- NiLa3O (space group Pm-3m): GGA-PBEsol volume of the conventional unit cell 116.3 Å³, number of formula units Z 1
- BaSrRh2O6 (space group P3m1): r²SCAN volume of the conventional unit cell 140.1 Å³, number of formula units Z 1
- BeZnCd4Te6 (space group Cm): MS0 volume of the conventional unit cell 749.6 Å³, number of formula units Z 2
- Li3AgAl4O8 (space group R-3m): r²SCAN volume of the conventional unit cell (hexagonal axes, 48 atoms) 485.1 Å³
- Mg2SeI2 (space group P-3m1): optB86b-vdW volume of the conventional unit cell 141.2 Å³, number of atoms in the cell 5, volume per atom 28.25 Å³
- thallium pyrovanadate (space group P-3m1): GGA-PBE volume of the conventional unit cell 253.0 Å³, number of formula units Z 1
- AlB3PSb2As (space group Pm): r²SCAN volume of the conventional unit cell (8 atoms) 141.7 Å³
- CsKCdO2 (space group C2/m): MACE-MPA-0 (machine-learned potential) volume of the conventional unit cell (Z = 4) 493.9 Å³
- Na5La6O6Br13 (space group Cmm2): r²SCAN volume of the conventional unit cell 1492 Å³, number of atoms in the cell 60
- Ta6MoW4Co (space group Imm2): r²SCAN volume of the conventional unit cell 392.9 Å³, number of formula units Z 2
- ordered Zr0.25Hf0.75N (space group Cmmm): MACE-MPA-0 (machine-learned potential) volume of the conventional unit cell 188.7 Å³, number of atoms in the cell 16, volume per atom 11.80 Å³
- LiVPtZn (space group F-43m): HSE volume of the conventional unit cell (16 atoms) 212.4 Å³
- InAg3Li4S4 (space group P-43m): LDA volume of the conventional unit cell 216.2 Å³, number of formula units Z 1
- ordered Sc0.8In0.2N (space group C2/m): PET-OMat-S (machine-learned potential) volume of the conventional unit cell (20 atoms) 236.4 Å³, volume per atom 11.82 Å³
- Y3NiO6 (space group P-1): r2SCAN+U volume of the conventional unit cell 266.2 Å³, number of formula units Z 2, volume per atom 13.31 Å³
- WZ indium monophosphide: GFN1-xTB (tight binding) volume of the conventional unit cell 106.8 Å³, number of atoms in the cell 4
- hcp scandium: PBEsol+U volume of the conventional unit cell (2 atoms) 47.27 Å³
- SnPbSi2O8 (space group P2/m): PET-OMAD-S+D3(BJ) (machine-learned potential) volume of the conventional unit cell (Z = 1) 122.8 Å³
- Li4Ag4Au (space group I4/mmm): r²SCAN volume of the conventional unit cell (18 atoms) 288.0 Å³, volume per atom 16.00 Å³
- Fe5Ni6Ge (space group P4/mmm): r²SCAN volume of the conventional unit cell (12 atoms) 135.8 Å³, volume per atom 11.32 Å³
- Ag2ZnSiS2Te2 (space group Cm): HSE volume of the conventional unit cell 805.3 Å³, number of formula units Z 4
- MgTa2S4 (space group Pmma): r²SCAN volume of the conventional unit cell 250.0 Å³, number of atoms in the cell 14
- gurimite (barium orthovanadate): r²SCAN volume of the conventional unit cell (hexagonal axes, 39 atoms) 619.6 Å³, volume per atom 15.89 Å³
- Sc4IrCo (space group P4/mmm): GGA-PBEsol volume of the conventional unit cell 113.7 Å³, number of formula units Z 1